Computed values

Crystal	Space group	Method	Result
TaAuAl	I4mm, No. 107	r²SCAN	imaginary part of the interband dielectric function at 3 eV 19; imaginary part of the interband dielectric function at 5 eV 12
YTiCo2	P4/mmm, No. 123	r²SCAN	imaginary part of the interband dielectric function at 0.5 eV 28; imaginary part of the interband dielectric function at 0.75 eV 24; imaginary part of the interband dielectric function at 1 eV 25; imaginary part of the interband dielectric function at 1.25 eV 25; imaginary part of the interband dielectric function at 1.5 eV 25; imaginary part of the interband dielectric function at 2 eV 23
YRh2Al	Fm-3m	r²SCAN	imaginary part of the interband dielectric function at 0.5 eV 75; imaginary part of the interband dielectric function at 0.75 eV 65; imaginary part of the interband dielectric function at 1 eV 50; imaginary part of the interband dielectric function at 1.25 eV 37; imaginary part of the interband dielectric function at 1.5 eV 26; imaginary part of the interband dielectric function at 2 eV 7.2
ScNi4B4	P42/nmc, No. 137	r²SCAN	imaginary part of the interband dielectric function at 0.5 eV 58; imaginary part of the interband dielectric function at 0.75 eV 39; imaginary part of the interband dielectric function at 1 eV 39; imaginary part of the interband dielectric function at 1.25 eV 30; imaginary part of the interband dielectric function at 1.5 eV 20; imaginary part of the interband dielectric function at 2 eV 23
Ir5CuGa4	P4/mmm	r²SCAN	imaginary part of the interband dielectric function at 0.5 eV 27; imaginary part of the interband dielectric function at 0.75 eV 25; imaginary part of the interband dielectric function at 1 eV 30; imaginary part of the interband dielectric function at 1.25 eV 25; imaginary part of the interband dielectric function at 1.5 eV 21; imaginary part of the interband dielectric function at 2 eV 17
La4SnBiSe2	P2/m, No. 10	r2SCAN+rVV10	imaginary part of the interband dielectric function at 3 eV 8.8; imaginary part of the interband dielectric function at 5 eV 7.9
CsIr2As2	I4/mmm, No. 139	r²SCAN	imaginary part of the interband dielectric function at 3 eV 11; imaginary part of the interband dielectric function at 5 eV 4.7
Mg3WIr4	P4/mmm, No. 123	r²SCAN	imaginary part of the interband dielectric function at 0.5 eV 72; imaginary part of the interband dielectric function at 0.75 eV 52; imaginary part of the interband dielectric function at 1 eV 31; imaginary part of the interband dielectric function at 1.25 eV 27; imaginary part of the interband dielectric function at 1.5 eV 28; imaginary part of the interband dielectric function at 2 eV 22
LaCo2B2C	I4/mmm, No. 139	r²SCAN	imaginary part of the interband dielectric function at 0.5 eV 16; imaginary part of the interband dielectric function at 0.75 eV 29; imaginary part of the interband dielectric function at 1 eV 31; imaginary part of the interband dielectric function at 1.25 eV 31; imaginary part of the interband dielectric function at 1.5 eV 31; imaginary part of the interband dielectric function at 2 eV 24
UCoP2	P4/nmm, No. 129	r²SCAN	imaginary part of the interband dielectric function at 3 eV 15; imaginary part of the interband dielectric function at 5 eV 9.4
ZrNi4Ga3	R-3m, No. 166	r²SCAN	imaginary part of the interband dielectric function at 3 eV 9.1; imaginary part of the interband dielectric function at 5 eV 8.6
NiPdAuSn	F-43m, No. 216	r²SCAN	imaginary part of the interband dielectric function at 0.5 eV 11; imaginary part of the interband dielectric function at 0.75 eV 3.3; imaginary part of the interband dielectric function at 1 eV 3.7; imaginary part of the interband dielectric function at 1.25 eV 10; imaginary part of the interband dielectric function at 1.5 eV 10; imaginary part of the interband dielectric function at 2 eV 12
ZrPdAl5	P4/mmm, No. 123	r²SCAN	imaginary part of the interband dielectric function at 0.5 eV 46; imaginary part of the interband dielectric function at 0.75 eV 27; imaginary part of the interband dielectric function at 1 eV 18; imaginary part of the interband dielectric function at 1.25 eV 18; imaginary part of the interband dielectric function at 1.5 eV 16; imaginary part of the interband dielectric function at 2 eV 19
Ca3Zn2	Immm	r²SCAN	imaginary part of the interband dielectric function at 3 eV 3.3; imaginary part of the interband dielectric function at 5 eV 2.8
MnNi5Te	P4/mmm	r²SCAN	imaginary part of the interband dielectric function at 0.5 eV 94; imaginary part of the interband dielectric function at 0.75 eV 62; imaginary part of the interband dielectric function at 1 eV 58; imaginary part of the interband dielectric function at 1.25 eV 46; imaginary part of the interband dielectric function at 1.5 eV 40; imaginary part of the interband dielectric function at 2 eV 22
Ba4Zn3Bi8	P-4m2, No. 115	r2SCAN+rVV10	imaginary part of the interband dielectric function at 3 eV 12; imaginary part of the interband dielectric function at 5 eV 7.2
Sc2MoRu5B2	P4/mbm, No. 127	r²SCAN	imaginary part of the interband dielectric function at 0.5 eV 32; imaginary part of the interband dielectric function at 0.75 eV 35; imaginary part of the interband dielectric function at 1 eV 28; imaginary part of the interband dielectric function at 1.25 eV 23; imaginary part of the interband dielectric function at 1.5 eV 24; imaginary part of the interband dielectric function at 2 eV 32
ScPd5Sn	P4/mmm, No. 123	r²SCAN	imaginary part of the interband dielectric function at 3 eV 16; imaginary part of the interband dielectric function at 5 eV 7.7
CuAu5Zn4	P4/mmm, No. 123	r²SCAN	imaginary part of the interband dielectric function at 3 eV 8.3; imaginary part of the interband dielectric function at 5 eV 4.0
TaZn	P4/mmm, No. 123	r²SCAN	imaginary part of the interband dielectric function at 3 eV 20; imaginary part of the interband dielectric function at 5 eV 11
InSbTe2	P21/m	r2SCAN+rVV10	imaginary part of the interband dielectric function at 0.5 eV 57; imaginary part of the interband dielectric function at 0.75 eV 102; imaginary part of the interband dielectric function at 1 eV 116; imaginary part of the interband dielectric function at 1.25 eV 35; imaginary part of the interband dielectric function at 1.5 eV 19; imaginary part of the interband dielectric function at 2 eV 17
Ba2Zn4In3Sn	P-4m2, No. 115	r²SCAN	imaginary part of the interband dielectric function at 0.5 eV 55; imaginary part of the interband dielectric function at 0.75 eV 30; imaginary part of the interband dielectric function at 1 eV 19; imaginary part of the interband dielectric function at 1.25 eV 17; imaginary part of the interband dielectric function at 1.5 eV 22; imaginary part of the interband dielectric function at 2 eV 18
LaAu2Ge3	I4/mmm, No. 139	r²SCAN	imaginary part of the interband dielectric function at 0.5 eV 68; imaginary part of the interband dielectric function at 0.75 eV 42; imaginary part of the interband dielectric function at 1 eV 34; imaginary part of the interband dielectric function at 1.25 eV 24; imaginary part of the interband dielectric function at 1.5 eV 22; imaginary part of the interband dielectric function at 2 eV 22
IrPdZnIn	F-43m, No. 216	r²SCAN	imaginary part of the interband dielectric function at 3 eV 8.0; imaginary part of the interband dielectric function at 5 eV 6.5
CaMg3Ga2	C2/m	r²SCAN	imaginary part of the interband dielectric function at 0.5 eV 45; imaginary part of the interband dielectric function at 0.75 eV 35; imaginary part of the interband dielectric function at 1 eV 35; imaginary part of the interband dielectric function at 1.25 eV 36; imaginary part of the interband dielectric function at 1.5 eV 28; imaginary part of the interband dielectric function at 2 eV 23
LaY2Te4	Cmcm, No. 63	r2SCAN+rVV10	imaginary part of the interband dielectric function at 3 eV 9.8; imaginary part of the interband dielectric function at 5 eV 9.0
Sr4PtN	C2/c	r²SCAN	imaginary part of the interband dielectric function at 3 eV 4.7; imaginary part of the interband dielectric function at 5 eV 3.4
Y2Pd6B	Fm-3m	r²SCAN	imaginary part of the interband dielectric function at 3 eV 16; imaginary part of the interband dielectric function at 5 eV 8.5
Pd8InSi2	C2/m, No. 12	r²SCAN	imaginary part of the interband dielectric function at 3 eV 9.6; imaginary part of the interband dielectric function at 5 eV 5.7
CaMg4Sn5	P4/mmm	r²SCAN	imaginary part of the interband dielectric function at 0.5 eV 120; imaginary part of the interband dielectric function at 0.75 eV 52; imaginary part of the interband dielectric function at 1 eV 20; imaginary part of the interband dielectric function at 1.25 eV 11; imaginary part of the interband dielectric function at 1.5 eV 7.1; imaginary part of the interband dielectric function at 2 eV 5.0
Pt3Al	P4/mbm, No. 127	r²SCAN	imaginary part of the interband dielectric function at 3 eV 16; imaginary part of the interband dielectric function at 5 eV 6.7
Ce2TaMoN6	P21/c, No. 14	r²SCAN	imaginary part of the interband dielectric function at 3 eV 11; imaginary part of the interband dielectric function at 5 eV 8.4